formula & symmetry & method & result \\
\hline
InBr (indium monobromide) & #63 & PET-OMAD-S (machine-learned potential) & volume of the conventional unit cell (Z = 4) 242.8 Å³ \\
Ca2 Na1 O1 P1 & #123 & r2SCAN+D3(BJ) & volume of the conventional unit cell (5 atoms) 92.41 Å³ \\
Al4 Co1 Rh2 & #123 & rev-vdW-DF2 & volume of the conventional unit cell (7 atoms) 99.55 Å³ \\
Cu1 Eu1 P1 & #194 & r²SCAN & volume of the conventional unit cell (6 atoms) 116.4 Å³ \\
Bi1 Ga1 O3 & #155 & MACE-MPA-0+D3(BJ) (machine-learned potential) & volume of the conventional unit cell (hexagonal axes) 391.8 Å³; number of formula units Z 6 \\
In2 S1 Sc2 & #166 & SevenNet-l3i5 (machine-learned potential) & volume of the conventional unit cell (hexagonal axes) 334.9 Å³; number of formula units Z 3 \\
Pb5 S4 Te1 & #12 & PET-OMat-S (machine-learned potential) & volume of the conventional unit cell 573.1 Å³; number of formula units Z 2 \\
Chevrel phase InMo6Se8 & R-3 & r²SCAN & volume of the conventional unit cell (hexagonal axes) 977.0 Å³; number of atoms in the cell 45; volume per atom 21.71 Å³ \\